Computed values

MACE-MPA-0 (machine-learned potential) predicts that calcite-type MgCO₃ has a cell volume (hexagonal axes) of 289.9 Å³, a number of formula units Z of 6 and a volume per atom of 9.663 Å³.